First-principles data

K₂NaCo(CN)₆ (P2₁/c) was studied in r2SCAN, where its number of electrons in occupied 3p states per K atom equals 6.0, its VBM-referenced center of mass of the occupied K 3p partial DOS equals -11.26 eV, its number of electrons in occupied 3d states per Co atom equals 7.6, its VBM-referenced center of mass of the occupied Co 3d partial DOS equals -1.56 eV, its number of electrons in occupied 2p states per C atom equals 2.5 and its VBM-referenced center of mass of the occupied C 2p partial DOS equals -2.76 eV.
MnReRh₄Al₆ (I4/mmm) was studied in rMS-RPBEl, where its cell volume per atom equals 13.5 Å^3/atom.